- KMgCuSe2 (space group P2/c): PBEsol unit cell volume (10 atoms) 255.1 Å³
- MgCdZnTe3 (space group Cm): r²SCAN unit cell volume (12 atoms) 389.3 Å³
- InAl2P3 (space group I-4m2): GFN1-xTB (tight binding) volume of the unit cell (Z = 2) 276.9 Å³
- BaRu2Ge2 (space group Fddd): r²SCAN volume of the unit cell 864.7 Å³, number of formula units Z 8, volume per atom 21.62 Å³
- cubic CsPbF3 (space group Pm-3m): PBEsol unit cell volume (Z = 1) 110.8 Å³
- SrBiF6 (space group Cmme): r²SCAN conventional cell volume 479.7 Å³, number of atoms in the cell 32
- IrAuGe2 (space group Pmn2_1): PBEsol volume of the unit cell (8 atoms) 132.9 Å³
- HfCo2Ag (space group P4/mmm): PBEsol unit cell volume (4 atoms) 55.12 Å³
- CoIn (space group Pm-3m): r²SCAN+rVV10 cell volume (2 atoms) 29.80 Å³
- ScBiO3 (space group Pnma): PBEsol volume of the conventional unit cell (20 atoms) 257.9 Å³, volume per atom 12.89 Å³
- RbAcTe2O8 (space group C2/m): r²SCAN unit cell volume (Z = 4) 756.5 Å³
- Hf4NbMoC6 (space group C2/m): MACE-MPA-0 (machine-learned potential) volume of the conventional unit cell 287.0 Å³, number of formula units Z 2
- Fe5Al4Si (space group P4/mmm): r²SCAN volume of the conventional unit cell (Z = 1) 120.7 Å³
- Ba3Ta2O8 (space group R-3m): r²SCAN unit cell volume (hexagonal axes, 39 atoms) 681.7 Å³
- ZrV2O7 (zirconium vanadate) (space group R-3): r²SCAN conventional cell volume (hexagonal axes, Z = 3) 582.0 Å³, volume per atom 19.40 Å³
- Li3VO4 (space group I4/mmm): HSE06 cell volume V (16 atoms) 129.3 Å³